First-principles data

According to r2SCAN with HSE06 band edges, a C(P) center in Mg3Si6P8 in P4_332, No. 212 (multiplicity 8, Wyckoff letter c, fractional position 0.35, 0.35, 0.35) has a donor level (1+/0) above E_v of 0.67 eV, a donor ionization energy (1+/0) of 2.02 eV, an acceptor ionization energy (0/1-) of 0.69 eV and an acceptor level (0/1-) below E_c of 2.00 eV.
At the r2SCAN with HSE06 band edges level, a Hf(i) center in ordered Hf0.25Ti0.75O2 in P-1, No. 2 (remark: further charges may be stable) shows a triple donor level (3+/2+) above E_v of 3.38 eV and a triple donor level (3+/2+) below E_c of 0.68 eV.
At the DFT (r2SCAN) level, a N(i)-N(i) pair in 4H-silicon carbide (remark: the host may rearrange around N_i–N_i(+2)) shows a transition level (2+/0) above E_v of 1.25 eV.
According to r2SCAN+rVV10 with HSE06 band edges, vanadium incorporated on the Mg sublattice in Mg2CdTe3 in Cc, No. 9 (Wyckoff position 4a (0, 0.08, 0)) has a donor level (1+/0) above E_v of 1.15 eV and a donor ionization energy (1+/0) of 1.56 eV.
At the hybrid DFT (HSE06) level, a v(O) center in brownmillerite dicalcium aluminate (multiplicity 8, Wyckoff letter c, fractional position 0.01, 0.75, 0.24) (remark: further charges may be stable) shows a double donor level (2+/1+) above E_v of 3.02 eV, a double donor level (2+/1+) below E_c of 2.33 eV, a donor level (1+/0) above E_v of 3.72 eV and a donor ionization energy (1+/0) of 1.63 eV.
At the r2SCAN+rVV10 with HSE06 band edges level, Br vacancy in KInBr3 in P-3 (site 6g at 0.09 0.39 0.12) shows a transition level (1+/1-) above E_v of 2.34 eV and a transition level (1+/1-) below E_c of 0.98 eV.
At the r2SCAN+rVV10 with HSE06 band edges level, a F(O) center in CdCON2H4Cl2 in P-1, No. 2 shows a transition level (1+/1-) above E_v of 2.98 eV and a transition level (1+/1-) below E_c of 2.27 eV.
At the hybrid DFT (HSE06) level, Ti vacancy in rhombohedral BaTiO3 in R3m shows a double donor level (2+/1+) above E_v of 0.48 eV and a double donor level (2+/1+) below E_c of 3.73 eV.
At the r2SCAN with HSE06 band edges level, a La(Si) center in zinc blende Ge0.5Si0.5 in F-43m, No. 216 shows an acceptor ionization energy (0/1-) of 0.69 eV and an acceptor level (0/1-) below E_c of 0.41 eV.
At the DD-RSH-CAM level, a N(Ge) center in ordered Ge0.1875Si0.8125 in P1, No. 1 (Wyckoff position 1a (0, 0, 0)) shows a donor level (1+/0) above E_v of 0.10 eV, a donor ionization energy (1+/0) of 0.94 eV, an acceptor ionization energy (0/1-) of 0.81 eV and an acceptor level (0/1-) below E_c of 0.23 eV.
According to hybrid DFT (HSE06), an O(i) center in B-tantalum pentoxide in C2/c, No. 15 has a transition level (2+/0) above E_v of 1.42 eV, a transition level (2+/0) below E_c of 3.28 eV, a transition level (0/2-) above E_v of 2.71 eV and a transition level (0/2-) below E_c of 2.00 eV.
According to hybrid DFT (HSE06), Li on Zn's site in ZnAl2Te4 in I-4 has an acceptor ionization energy (0/1-) of 0.09 eV and an acceptor level (0/1-) below E_c of 2.35 eV.
At the hybrid DFT (HSE06) level, a v(Ag) center in AgCu3O2 in R-3m, No. 166 shows an acceptor ionization energy (0/1-) of 0.12 eV and an acceptor level (0/1-) below E_c of 1.83 eV.
At the PBE0 level, F on O's site next to Ti on Al's site in alpha-Al2O3 in R-3c shows a double donor level (2+/1+) above E_v of 3.85 eV, a donor level (1+/0) above E_v of 5.87 eV and a transition level (0/2-) above E_v of 7.91 eV.
At the DD-RSH-CAM level, a v(C) center in Mg2B24C in P-4n2, No. 118 shows a double donor level (2+/1+) above E_v of 0.93 eV, a double donor level (2+/1+) below E_c of 2.57 eV, a transition level (3-/4-) above E_v of 3.24 eV and a transition level (3-/4-) below E_c of 0.27 eV.
At the hybrid DFT (HSE06) level, a Li(Be) center in Na2BeB2O5 in C2/c, No. 15 (remark: further charges may be stable) shows a donor level (1+/0) above E_v of 1.20 eV, a donor ionization energy (1+/0) of 5.56 eV, an acceptor ionization energy (0/1-) of 1.37 eV and an acceptor level (0/1-) below E_c of 5.39 eV.